formula; space group; theory; remark; result
Bi2ZnO6; C2/m; r2SCAN; -; "conventional cell volume 241.2 Å³; number of atoms in the cell 18; volume per atom 13.40 Å³"
AgRb2AsS4; P-1; r2SCAN+rVV10; -; "conventional cell volume 439.0 Å³; number of atoms in the cell 16"
ScLa2Si; I4/mmm; r2SCAN; -; "conventional cell volume 475.2 Å³; number of atoms in the cell 16"
titanium(IV) telluride; P63/mmc; vdW-DF2; -; "conventional cell volume (Z = 2) 189.4 Å³; volume per atom 31.57 Å³"
Cr2VC2; Cmcm; r2SCAN; -; "conventional cell volume 192.4 Å³; number of atoms in the cell 20; volume per atom 9.620 Å³"
CuY; Pm-3m; PBEsol; -; "conventional cell volume 40.22 Å³; number of formula units Z 1"
NbRhSi; Pnma; r2SCAN; -; "conventional cell volume (Z = 4) 175.6 Å³; volume per atom 14.63 Å³"
YInBr6; C2; SCAN+rVV10; -; "conventional cell volume 521.8 Å³; number of atoms in the cell 16"
hafnium(IV) oxide; C2/m; PBEsol; -; "conventional cell volume 341.8 Å³; number of formula units Z 8"
PdPtSe2S2; P21/c; PET-MAD-S 1.6 (machine-learned potential); doubtful: it relaxed to a cell whose proportions differ from the given one's by over 8%; "conventional cell volume 270.7 Å³; number of atoms in the cell 12; volume per atom 22.56 Å³"
NbBiPb2O6; P4/mmm; MACE-MPA-0 (machine-learned potential); -; "conventional cell volume 156.7 Å³; number of formula units Z 1"
Cr2Cs2Se3; P21/m; PBE; -; "conventional cell volume 498.5 Å³; number of formula units Z 2"
InLu2F7; Cmmm; PBEsol; -; "conventional cell volume 325.2 Å³; number of formula units Z 2; volume per atom 16.26 Å³"
PdV; P4/nmm; PET-OMat-S (machine-learned potential); -; "conventional cell volume 57.54 Å³; number of formula units Z 2; volume per atom 14.39 Å³"
PbFCl-type yttrium sulfofluoride; -; PBEsol; -; "conventional cell volume 94.43 Å³; number of formula units Z 2; volume per atom 15.74 Å³"
BAl3Sb4; R3m; r2SCAN; -; "conventional cell volume (hexagonal axes) 641.3 Å³; number of atoms in the cell 24"